Simulation summary

- Fdd2 PtF4(010) on Fm-3m CrN(100): r2SCAN+rVV10 minimum interfacial distance 1.95 Å
- La2AgAu4Zn3 (space group P-4m2): r²SCAN main component Vzz of the EFG tensor at La -3.94 ×10²¹ V/m², ηQ(La) 0.60, magnitude of the La quadrupole coupling constant 19.6 MHz, highest NQR transition frequency for La 4.05 MHz, ηQ(Ag) 0.00
- NaPuCl6 (space group P-31m, No. 162): r2SCAN+rVV10 net magnetization 0.00 μB per atom
- FeGa2Se4 (space group P-42m, No. 111): HSE06 theoretical minimum direct band gap 2.09 eV
- BaNi2P2 (space group I4/mmm, No. 139): HSE12 (remark: doubtful: it relaxed to a cell whose proportions differ from the given one's by over 8%) lowest zone-center optical phonon frequency (negative if imaginary) -76.15 cm⁻¹
- VPd4Zn (space group P4/mmm, No. 123): r²SCAN fractional change in magnetic moment per fractional change in volume 1.83, K 165 GPa
- TaRuC (space group P-62m, No. 189): PET-OMAD-S (machine-learned potential) average volume per atom 11.6 Å^3/atom
- MgAl2Se4 (space group P-42m, No. 111): PET-OMAD-S (machine-learned potential) lowest zone-center optical phonon frequency (negative if imaginary) 81.73 cm⁻¹, mean phonon thermal conductivity κph at a temperature of 300 K 9.176 W/mK, phonon thermal conductivity perpendicular to the c-axis at 300 K 10.79 W/mK, κph ∥ c at 300 K 5.957 W/mK, Tr(κL)/3 at 300 K with zero isotopic mass variance 9.539 W/mK